compound; space group; case; functional; remark; result
InS; Pnnm, no. 58; temperature: 600, bands: hse06, carriers: holes, doping: 19; r2SCAN's bands fitted to HSE06's (with spin-orbit coupling); -; electronic band gap used (HSE06 hybrid functional, spin-orbit effects included) 2.20 eV
praseodymium oxysulfide (0001) (P-3m1) grown on tantalum(V) nitride (001) (Cmcm); -; -; r2SCAN+rVV10; -; "work of separation 1.64 J/m²; minimum distance across the interface d_min 2.03 Å; potential step due to the interface dipole -0.193 eV"
Dy2O3; P-3m1, no. 164; V_Dy; HSE06; "further charges may be stable; 4f levels left out"; "E(-1/-3) - E_VBM 1.52 eV; E_CBM - E(-1/-3) 4.22 eV"
NiLa4Se3; P2/c, no. 13; -; r2SCAN+rVV10; -; ΔEf -1.73 eV atom⁻¹
SrC6F; P-6m2; -; PBEsol; -; "electron-phonon resistivity at 300 K along the direction of highest conductivity 5.05 micro-ohm cm; electrical resistivity anisotropy ratio (max/min) 12.06; phonon-limited electrical resistivity at 77 K from the Ziman formula 1.06 micro-ohm cm; temperature coefficient of the phonon-limited resistivity at 300 K 0.537 % per K; τ_Drude(300 K) 29.4 fs; Drude plasma frequency ωp from PBEsol 4.78 eV"
malayaite (SnCaSiO5); -; -; HSE06; -; "computed minimum direct band gap 5.43 eV; computed SOC-corrected band gap 5.33 eV"
AgCaAs; P6_3/mmc, no. 194; -; r2SCAN; -; "main component Vzz of the EFG tensor at Ca 0.22 ×10²¹ V/m²; EFG asymmetry (Ca) 0.00; size of the Ca NMR quadrupolar coupling CQ 0.222 MHz; highest Ca NQR frequency 0.048 MHz; main component Vzz of the EFG tensor at Ag 17.2 ×10²¹ V/m²; EFG asymmetry (Ag) 0.00"
GaAlTeS; P3m1; -; r2SCAN+SOC; -; SOC-corrected r2SCAN band gap 1.01 eV
BaSr8In2; C2/m; -; r2SCAN; -; local magnetic moment on In -0.06 Bohr magnetons
Tl2(IO3)3; P-1; -; r2SCAN; -; "computed aV (lowest direct gap) 1.51 eV; hydrostatic bulk modulus 29.6 GPa"
Ga2ZnSe3S; P1, no. 1; -; r2SCAN; -; "average vibrational frequency of the zinc atoms 144 cm^-1; average vibrational frequency of the gallium atoms 179 cm^-1; average vibrational frequency of the selenium atoms 156 cm^-1; average vibrational frequency of the sulfur atoms 259 cm^-1"
Pt8Rh; I4/mmm, no. 139; under uniaxial strain of -1.5% in the [001] direction; r2SCAN+SOC; -; "N(E) within ~0.2 eV of EF 1.638 states/eV per atom; E(ε) − E(0) 1.501 meV/atom; longitudinal stress in uniaxial tension (+) or compression (−) -2.239 GPa"
MoTl2CsCl6; P2_1/c, no. 14; -; r2SCAN+U+rVV10; -; local magnetic moment on Mo 2.15 Bohr magnetons
TiSe2O6; R3, no. 146; -; r2SCAN+rVV10; -; computed bandgap 2.70 eV
TiI4O12; P-1, no. 2; -; r2SCAN; -; "single-crystal elastic constant C44 23.2 GPa; single-crystal elastic constant C55 19.7 GPa; single-crystal elastic constant C66 25.6 GPa; single-crystal elastic constant C14 -7.9 GPa; single-crystal elastic constant C15 -0.2 GPa; single-crystal elastic constant C16 3.9 GPa"
C6H4O2N2; P-1; -; r2SCAN+rVV10 shifted to the HSE06 gap; -; "computed onset energy in excess of the band gap Eg 0.09 eV; direct absorption onset at α = 10 μm⁻¹ 2.89 eV; 589 nm absorption coefficient due to k-conserving transitions 0.00 per μm; η_max of an ideal 0.5 μm thick solar cell (direct transitions only) 6.3 %"
Zn2ZrAl; P4/mmm, no. 123; -; SOGGA; -; computed bandgap 0.00 eV
KSO2Br; Pmmn, no. 59; -; r2SCAN+rVV10; -; "mean atoms-in-molecules (AIM) charge on K 0.89 e; mean atoms-in-molecules (AIM) charge on S 2.31 e; mean atoms-in-molecules (AIM) charge on Br -0.55 e; mean atoms-in-molecules (AIM) charge on O -1.32 e"
B2 CdTm; -; -; SCAN; -; "shear modulus (isotropic average) 32.9 GPa; tensile modulus (isotropic) 85.3 GPa; orientation-averaged Poisson's ratio 0.295; C11 91.4 GPa; C12 58.4 GPa; C13 58.4 GPa"
CuP2; P2_1/c, no. 14; -; r2SCAN; -; "mh* (25° from a*) 0.46 m_0; hole effective mass along the b axis 0.49 m_0; effective hole mass along a direction tilted 25° from the c axis 0.86 m_0"
NiPtCo4; P6/mmm, no. 191; external pressure of 12 GPa; PET-OMat-S (machine-learned potential); -; lowest zone-centre optic mode frequency (negative when imaginary) 90.44 cm^-1
InYN2; Pmn2_1, no. 31; -; PBEsol; doubtful; static dielectric constant ε0 12.4
CrCoP; Pnma; -; r2SCAN; -; "main component Vzz of the EFG tensor at Cr -2.16 ×10²¹ V/m²; EFG asymmetry (Cr) 0.14; size of the Cr NMR quadrupolar coupling CQ 7.82 MHz; highest Cr NQR frequency 3.92 MHz; main component Vzz of the EFG tensor at Co 2.45 ×10²¹ V/m²; EFG asymmetry (Co) 0.62"
SnGe3; R-3m, no. 166; under uniaxial strain of +1% in the [11-20] direction; PBEsol; -; computed bandgap 0.00 eV
Mg2YSbO6; R3, no. 146; in the YCd2SbO6 lattice; PBEsol; -; static dielectric constant ε0 17.8
W4SiTe8; F-43m; (311) surface; r2SCAN+rVV10; -; surface energy 0.62 J/m²
Pd2W3; I4/mmm, no. 139; -; r2SCAN; -; ΔEf 0.16 eV atom⁻¹
Pt5S3Se5Te2; P3m1, no. 156; external pressure of 2 GPa; rVV10; -; lowest zone-centre optic mode frequency (negative when imaginary) 21.83 cm^-1
silver(001)/lanthanum scandate (100) (orthorhombic perovskite type) interface; -; -; r2SCAN+rVV10; this method failed a lab check: a work of adhesion's change between two substrates; "work of separation 0.99 J/m²; work of adhesion (lesser of the work of separation and twice the metal surface energy) 0.99 J/m²; contact angle 104 °"
CsSnFBr2; P21/m; -; vdW-DF2; -; CBM effective mass 0.61 m_0
Pt2Pd5Cr; Pbam, no. 55; -; r2SCAN; -; "main component Vzz of the EFG tensor at Cr 0.93 ×10²¹ V/m²; size of the Cr NMR quadrupolar coupling CQ 3.36 MHz; highest Cr NQR frequency 1.80 MHz"
ZnAgF5; P-1, no. 2; -; HSE06; -; computed bandgap 2.11 eV